DFT results

orthorhombic Ca7N2Tl3 (Cmmm, no. 65) by DFT-r2SCAN -> Bader volume averaged over Ca sites 15.2 Å³, Bader volume averaged over Tl sites 48.6 Å³, Bader volume averaged over N sites 20.8 Å³